Within DFT-r2SCAN, Ir<sub>3</sub>Fe<sub>2</sub> in R-3m, rhombohedral is found to have an average interband ε₂ between 800 and 2500 nm of 72.

Within DFT-r2SCAN, Ga<sub>2</sub>Sc in P6/mmm, hexagonal is found to have an average interband ε₂ between 800 and 2500 nm of 26.

SnCoAs in P2<sub>1</sub>/c, monoclinic was studied in DFT-r2SCAN, where its average interband ε₂ between 800 and 2500 nm equals 33.

Within DFT-r2SCAN, SnTi<sub>4</sub>SiC<sub>2</sub> in P-6m2, hexagonal is found to have an average interband ε₂ between 800 and 2500 nm of 26.

ZrScNS in R3m, rhombohedral was studied in DFT-r2SCAN, where its average interband ε₂ between 800 and 2500 nm equals 31.

Within DFT-r2SCAN, AgPt<sub>2</sub>Sr<sub>4</sub> in R-3m, rhombohedral is found to have an average interband ε₂ between 800 and 2500 nm of 27.

Within DFT-r2SCAN, Ni<sub>2</sub>Hf<sub>4</sub>SbP in Pm, monoclinic is found to have an average interband ε₂ between 800 and 2500 nm of 34.

Within DFT-r2SCAN, Cr2MnCo in Pmmm is found to have an average interband ε₂ between 800 and 2500 nm of 26.